| formula | symmetry | case | theory | remark | effective mass of electrons [mₑ] |
|---|---|---|---|---|---|
| Zr3S5Te | No. 157 | - | HSE06 | - | 0.63 |
| AgAl3As2Se2 | P-4m2 | - | r2SCAN | - | 0.18 |
| C18H36I20N4 | No. 2 | - | r2SCAN+rVV10 | - | 0.44 |
| Fr3OBr | P63/mmc | - | PBEsol | - | 0.26 |
| SmSnF7 | No. 14 | - | r2SCAN | - | 0.85 |
| C4H12CuN2O4 | P21/c | at 1 GPa | HSE06+D3 | doubtful: two programs disagree under rVV10 | 4.85 |
| Ca2NbIrO6 | No. 225 | - | HLE17 | doubtful | 0.38 |
| CsTl2NbTe4 | No. 121 | - | r2SCAN | doubtful | 1.03 |
| Rb3TaS2Se2 | No. 42 | - | PBEsol | - | 1.03 |
| NaKTa2S4 | P-3m1 | - | PBEsol | - | 0.63 |
| C4H4N6Te5 | No. 14 | - | HSE06+D3 | - | 2.84 |
| Gd2O2Te | No. 139 | - | r2SCAN | - | 2.50 |
| BaSnF4 | R-3m | - | r2SCAN | - | 0.63 |
| Tl2VSCl5 | No. 107 | in the unit cell of Tl2TaSCl5 | HSE06 | - | 2.57 |
| BaPuO4(OH)·H2O | No. 2 | - | r2SCAN | - | 20.00 |
| K2NaGaAs2 | No. 72 | - | r2SCAN+rVV10 | - | 0.21 |